First-principles data

Q: What does r2SCAN meta-GGA give for Au$_9$Ag$_2$Pt (space group P4/mmm)?
A: The reflectance (450 nm) is 50 %, the reflectance (550 nm) is 59 %, the reflectance (633 nm) is 70 % and the reflectance (650 nm) is 72 %.

Q: What does r2SCAN meta-GGA give for ZnRh$_2$YCa (space group Imm2)?
A: The interband ε2 (0.5 eV) is 38, the interband ε2 (0.75 eV) is 33, the interband ε2 (1 eV) is 30, the interband ε2 (1.25 eV) is 20, the interband ε2 (1.5 eV) is 17 and the interband ε2 (2 eV) is 15.